compound, space group, case, method, result
SrCoNiP2, F222, I-4m2 order, PBEsol+DMFT, largest lasting moment of a d shell in the paramagnet 0.329 μB; largest instantaneous moment of a d shell 1.436 μB; mass enhancement of the quasiparticles 1.356
B2 TiCo, Pm-3m, +4.5% shear strain between [001] and [110], PBEsol+DMFT, largest lasting moment of a d shell in the paramagnet 0.480 μB; largest instantaneous moment of a d shell 1.626 μB; mass enhancement of the quasiparticles 1.684
Rb2VF5, Immm, -, PBEsol+DMFT, largest lasting moment of a d shell in the paramagnet 1.962 μB; largest instantaneous moment of a d shell 2.079 μB
CrV3P4, Pm, -, PBEsol+DMFT, largest lasting moment of a d shell in the paramagnet 0.320 μB; largest instantaneous moment of a d shell 1.987 μB; mass enhancement of the quasiparticles 1.333
Rh6CuNiAl4, I4/mmm, -2.25% biaxial strain in the (100) plane, PBEsol+DMFT, largest lasting moment of a d shell in the paramagnet 0.741 μB; largest instantaneous moment of a d shell 1.146 μB
CdNi5, P-62m, -, PBEsol+DMFT, largest lasting moment of a d shell in the paramagnet 0.309 μB; largest instantaneous moment of a d shell 1.016 μB; mass enhancement of the quasiparticles 2.307
TaFeAgO6, P312, on the lattice of TaRuAgO6, PBEsol+DMFT, largest lasting moment of a d shell in the paramagnet 2.934 μB; largest instantaneous moment of a d shell 3.202 μB
MoIrGe, F-43m, on the lattice of TiIrGe, PBEsol+DMFT, largest lasting moment of a d shell in the paramagnet 0.260 μB; largest instantaneous moment of a d shell 1.817 μB; mass enhancement of the quasiparticles 1.174